First-principles data

1. orthorhombic CaSn2Se4 (Cmcm): r²SCAN+rVV10 interband ε2 (0.5 eV) 22, interband ε2 (0.75 eV) 12, interband ε2 (1 eV) 8.6, interband ε2 (1.25 eV) 3.6, interband ε2 (1.5 eV) 2.6, interband ε2 (2 eV) 5.0
2. SrCaPt2 (P-6m2): r2SCAN interband ε2 (3 eV) 7.8, interband ε2 (5 eV) 8.7
3. tetragonal Ra3Nb2S7 (I4/mmm): r²SCAN+rVV10 interband ε2 (0.5 eV) 0.66, interband ε2 (0.75 eV) 3.6, interband ε2 (1 eV) 15, interband ε2 (1.25 eV) 3.6, interband ε2 (1.5 eV) 0.43, interband ε2 (2 eV) 2.7
4. rhombohedral CaNiRh2Ga4 (R-3m): r2SCAN interband ε2 (3 eV) 8.5, interband ε2 (5 eV) 6.4
5. tetragonal BaCa2YPd (P4/mmm): r2SCAN interband ε2 (0.5 eV) 55, interband ε2 (0.75 eV) 42, interband ε2 (1 eV) 32, interband ε2 (1.25 eV) 19, interband ε2 (1.5 eV) 16, interband ε2 (2 eV) 11
6. orthorhombic Ti3TaMo8 (Immm): r2SCAN interband ε2 (0.5 eV) 54, interband ε2 (0.75 eV) 45, interband ε2 (1 eV) 34, interband ε2 (1.25 eV) 38, interband ε2 (1.5 eV) 37, interband ε2 (2 eV) 29
7. orthorhombic La2Rh4Sb3 (Cmce): r2SCAN interband ε2 (3 eV) 14, interband ε2 (5 eV) 11
8. tetragonal La2Ir3AuGe4 (P-4m2): r2SCAN interband ε2 (0.5 eV) 70, interband ε2 (0.75 eV) 57, interband ε2 (1 eV) 38, interband ε2 (1.25 eV) 29, interband ε2 (1.5 eV) 18, interband ε2 (2 eV) 11
9. monoclinic YMg3Ni2 (C2/m): r2SCAN interband ε2 (3 eV) 11, interband ε2 (5 eV) 3.3
10. Ba2AgSb3 (Fmmm): r²SCAN+rVV10 interband ε2 (0.5 eV) 13, interband ε2 (0.75 eV) 15, interband ε2 (1 eV) 12, interband ε2 (1.25 eV) 11, interband ε2 (1.5 eV) 11, interband ε2 (2 eV) 13
11. monoclinic BaMgZn (C2/m): r2SCAN interband ε2 (3 eV) 7.3, interband ε2 (5 eV) 2.6
12. orthorhombic La4AsTe3 (Cmmm): r²SCAN+rVV10 interband ε2 (3 eV) 4.1, interband ε2 (5 eV) 9.3
13. monoclinic Pd8GaAl2 (C2/m): r2SCAN interband ε2 (0.5 eV) 81, interband ε2 (0.75 eV) 40, interband ε2 (1 eV) 26, interband ε2 (1.25 eV) 23, interband ε2 (1.5 eV) 20, interband ε2 (2 eV) 16
14. tetragonal TaIr5Ga4 (P4/mmm): r2SCAN interband ε2 (0.5 eV) 40, interband ε2 (0.75 eV) 25, interband ε2 (1 eV) 20, interband ε2 (1.25 eV) 21, interband ε2 (1.5 eV) 24, interband ε2 (2 eV) 15
15. tetragonal Pt12In3Bi (P4/mmm): r2SCAN interband ε2 (0.5 eV) 27, interband ε2 (0.75 eV) 26, interband ε2 (1 eV) 36, interband ε2 (1.25 eV) 42, interband ε2 (1.5 eV) 49, interband ε2 (2 eV) 35
16. tetragonal CaZn11 (I41/amd): r2SCAN interband ε2 (3 eV) 15, interband ε2 (5 eV) 3.5